r2SCAN meta-GGA predicts that Mg8ScY2 in No. 12 has an interband contribution to ε_2 at 3 eV of 9.5 and an interband contribution to ε_2 at 5 eV of 3.4.
r2SCAN+rVV10 gives CaMnTe2 in P-3m1 a formation energy of -1.2 eV per atom.
r2SCAN+rVV10 predicts that ScB2(11-20) grown on Cu(100), fit 3 has a work of separation W_sep of 3.42 J/m^2, a d_min (film–substrate) of 2.12 Å and a work function of the film minus that of the substrate of -0.896 eV.
DFT (PBEsol) predicts that the (001) surface of YCu4 in I4/mmm (8.9 Å film) has a vacuum work function of 3.6 eV.
r2SCANh gives NbNaO2F2 in No. 4 an ε_inf of 3.17, a lowest optical phonon frequency ω_opt(Γ) of 76 cm^-1 and a highest Γ-point phonon frequency including LO–TO splitting of 937 cm^-1.
r2SCAN meta-GGA predicts that AlRe4WV2 in No. 139 has a formation energy of -0.3 eV per atom.
r2SCAN+SOC predicts that Al5Mn6Ti in No. 71 has a μ_orb of Ti (spins ∥ b) of -0.013 μB.
r2SCAN meta-GGA predicts that Mo3Ti in No. 225 (remark: without LO-TO splitting) has a maximum zone-center phonon frequency (no LO-TO splitting) of 298 cm^-1.
DD-RSH-CAM gives O vacancy in CaNb2O4 in Pbcm (site 4d at 0.49 0.64 0.25) a (0/-1) thermodynamic transition level above the valence band edge of 1.48 eV, a (0/-1) thermodynamic transition level below the conduction band edge of 0.77 eV, a (-1/-2) thermodynamic transition level above the valence band edge of 2.14 eV and a (-1/-2) thermodynamic transition level below the conduction band edge of 0.11 eV.
r2SCAN meta-GGA gives SnTiF6 in No. 225 an elastic tensor component C11 of 127 GPa, an elastic tensor component C12 of 20.1 GPa and an elastic tensor component C44 of 3.8 GPa.
r2SCAN meta-GGA predicts that Ga8Zn6Ag in No. 148 has a reflectivity (450 nm) of 83 %, a reflectivity (550 nm) of 82 %, a reflectivity (633 nm) of 81 % and a reflectivity (650 nm) of 81 %.
HSEsol gives Al2Cu2PtRu in No. 42 an electronic density of states near the Fermi level (within about 0.2 eV) of 0.342 states/eV per atom.
HSE06 hybrid DFT predicts that SnCdAg2SeS3 in No. 7 (temperature: 300) has a c-axis lattice thermal conductivity at 300 K from the Boltzmann transport equation with HSE06 of 1.03 W/m-K.
r2SCAN+rVV10 gives MoN(10-10) grown on CuAl2(110) a work of separation W_sep of 2.63 J/m^2 and a d_min (film–substrate) of 1.82 Å.
r2SCAN+U gives FeIn2O4 in I41/amd a ΔE to next VB (same spin) of 1.47 eV.
r2SCAN meta-GGA predicts that AuPtCa6 in No. 38 has a compression modulus of 28 GPa.
r2SCAN meta-GGA predicts that Bi7O5F11 in No. 5 (remark: signs depend on the cell's orientation) has an electronic contribution to the Pockels coefficient r43 of -0.19 pm/V, an electronic contribution to the Pockels coefficient r61 of -0.05 pm/V, an electronic contribution to the Pockels coefficient r52 of -0.10 pm/V, an electronic contribution to the Pockels coefficient r63 of -0.11 pm/V, an electronic contribution to the Pockels coefficient r12 of -0.05 pm/V and an electronic contribution to the Pockels coefficient r32 of -0.16 pm/V.
r2SCAN meta-GGA predicts that a (001) slab of AlGdO3 perovskite (top layer 2 O, then O, from the bulk band edges) has a surface electron affinity (EA) of 1.9 eV.
Boltzmann equation in r2SCAN predicts that zircon-type ScAsO4 in No. 141 has a fractional contribution of intermode tunnelling to κ_ph at T = 300 K from the phonon Boltzmann equation in r2SCAN of 4.80 %, a κ_L,max/κ_L,min at 300 K (r2SCAN, BTE) of 1.25, a minimum over directions of the lattice thermal conductivity κ_l at 300 K from r2SCAN Boltzmann transport of 9.51 W/m-K, a mean phonon Γ/ω (r2SCAN, 300 K) of 1.6 % and a mean phonon thermal conductivity at 300 K calculated with the r2SCAN functional of 10.31 W/m-K.
r2SCAN meta-GGA gives Ru2YCaSi2 in No. 99 a worst-axis ρ_0λ of 32.8 ×10⁻¹⁶ Ω m².
r2SCAN meta-GGA predicts that In3RuSc4 in No. 123 has a calculated energy band gap of 0.0 eV.
r2SCAN meta-GGA gives Sc2HfNbN4 in P2/m (remark: metallic, and in good metals electrons carry most of the heat) a K/G of 1.45, a longitudinal acoustic velocity of 7.95 km/s, a transverse sound velocity of 4.76 km/s, a mean sound speed of 5.27 km/s, a Debye characteristic temperature of 701 K and a minimum lattice contribution to the thermal conductivity of 1.9 W/m-K.
HSE06 hybrid DFT predicts that Zn2CdTe3 in No. 9 has a calculated energy band gap of 2.0 eV.
r2SCAN shifted to the HSE06 gap gives NaTl3Se2O8 in No. 164 a static refractive index n(0) of 1.93, an ε_inf of 3.71, a refractive index n (λ = 589 nm) of 1.97, a birefringence in the long-wavelength limit of 0.041, an optical anisotropy Δn (589 nm) of 0.048 and a ν_d of 27.